We ran r²SCAN+rVV10 on CaLaAgSe3 (Cmcm) and found that its average partial charge on silver by Bader partitioning is 0.09 e, its average partial charge on calcium by Bader partitioning is 1.54 e, its average partial charge on lanthanum by Bader partitioning is 1.81 e and its average partial charge on selenium by Bader partitioning is -1.15 e.
We ran DFT (r2SCAN) on a random alloy of Hf0.625Zr0.375O2 (Pbca) and found that its ΔE_mix is 0.4 meV/atom, its regular-solution coefficient of the mixing energy is 0.005 eV per shared site, its theoretical density is 8.83 g/cc and its unit-cell volume increase over the Vegard value is 0.0 %.